| Compound | Symmetry | Method | Result |
|---|---|---|---|
| LaBC | P212121 | r²SCAN | energy above hull 0.0 meV/atom; cohesive energy 6.40 eV/atom; states at Fermi level 0.31 per eV per atom; unenhanced Sommerfeld coefficient 2.19 mJ/(mol K²); density 5.71 g/cm³ |
| Ba3PCl3 | Pm-3m, No. 221 | GGA-PBEsol | lowest optical phonon at the zone centre (negative if imaginary) 41.14 cm⁻¹; mean linear thermal expansion coefficient at 300 K 10.16 10⁻⁶/K; mean Grüneisen parameter at 300 K 0.879; heat capacity at constant pressure at 300 K 170.94 J/(mol K); entropy at 298.15 K 310.52 J/(mol K); birefringence (extraordinary less ordinary index) 0.000 |